Computed values

CuMnO2 (P-1, triclinic)
functional: SevenNet-0 (machine-learned potential)
unit cell volume (Z = 1): 48.63 Å³

LiMgNi2Al3 (I4mm, tetragonal)
functional: r2SCAN
unit cell volume (14 atoms): 198.7 Å³

TiAgPtAl (I-4m2, tetragonal)
functional: SevenNet-0 (machine-learned potential)
cell volume (8 atoms): 127.0 Å³

rhombohedral BaTiO3
functional: r2SCAN
volume of the conventional unit cell (hexagonal axes): 195.4 Å³
number of formula units Z: 3

NaIrS2 (R-3m, rhombohedral)
functional: r2SCAN+SOC
unit cell volume (hexagonal axes, Z = 3): 213.5 Å³

K3NbTe4 (Pnma, orthorhombic)
functional: r2SCAN+rVV10
volume of the conventional unit cell: 1232 Å³
number of atoms in the cell: 32
volume per atom: 38.49 Å³

NaGaAs (C2/m, monoclinic)
functional: rSCAN
cell volume: 279.3 Å³
number of atoms in the cell: 12

SnGeO2Se2 (Cmmm, orthorhombic)
functional: SevenNet-0 (machine-learned potential)
remark: doubtful: it relaxed to a cell whose proportions differ from the given one's by over 8%
volume of the unit cell (12 atoms): 217.0 Å³
volume per atom: 18.08 Å³

GeSi3O8 (P321, trigonal)
functional: rigid-ion Morse (force field)
unit-cell volume: 422.8 Å³
number of formula units Z: 2

Zn5Ga2O8 (R3m, rhombohedral)
functional: r2SCAN
volume of the conventional unit cell (hexagonal axes): 505.8 Å³
number of formula units Z: 3

CoMn2S2Br2 (P-4m2, tetragonal)
functional: r2SCAN+rVV10
unit cell volume (Z = 1): 165.7 Å³

Ni8Bi8SI2 (Pmmn, orthorhombic)
functional: r2SCAN+rVV10
unit cell volume: 908.6 Å³
number of formula units Z: 2

ZrCuSi2 (P4/nmm, tetragonal)
functional: PBEsol
volume of the unit cell: 121.1 Å³
number of formula units Z: 2

Ti3AlC4 (Pm-3m, cubic)
functional: r2SCAN
conventional cell volume: 80.32 Å³
number of atoms in the cell: 8
volume per atom: 10.04 Å³

LaCu2In (Fm-3m, cubic)
functional: PBEsol
unit cell volume (Z = 4): 311.0 Å³
volume per atom: 19.43 Å³

SrCaMg2Ag4 (Pmm2, orthorhombic)
functional: PBEsol
unit cell volume (8 atoms): 187.9 Å³